First-principles data

Y8Bi3AsTe4 (R-3m) / r2SCAN+rVV10 / band centre from the Fermi level (filled shells, Te 5p) -4.41 eV